LiClF2 (C2/m) was studied in r²SCAN, where its min. optical phonon freq. at Γ (imag. as negative) equals 123.7 cm-1, its average electronic part of the relative permittivity equals 2.680 and its directionally averaged long-wavelength refractive index equals 1.637. Re3B on ZnO(10-10) was studied in r²SCAN, where its interface energy E_int equals 2.47 J/m2. Within r²SCAN, Sc4Pd2Cu (R-3m) is found to have a formation energy per atom of -0.54 eV per atom. La3Co4Si4 (I-43m) was studied in r²SCAN, where its cell volume per atom equals 17.8 A^3/atom. Within r²SCAN+U, Na2Ni2B12O21 (C2/c) is found to have a modulus of the nickel nuclear quadrupole coupling e²Qq/h of 37.2 MHz and a highest nuclear quadrupole resonance frequency of nickel of 18.7 MHz. Within rVV10, HfSSe (P3m1) (at 1 GPa) is found to have a min. optical phonon freq. at Γ (imag. as negative) of 21.73 cm-1. CuGa₂Mg₃ (Ibam, #72) was studied in r²SCAN, where its real part of the dielectric function at 633 nm equals -7.7 and its imaginary part of the dielectric constant at a wavelength of 633 nm equals 34. A neutral vacancy on the manganese sublattice in CrMnNb₂ (Fm3̄m, #225) (calculated in a cell of 32 atoms) was studied in r²SCAN, where its average outward breathing displacement of the defect's nearest neighbours equals -0.042 Å and its largest host-atom relaxation distance equals 0.042 Å.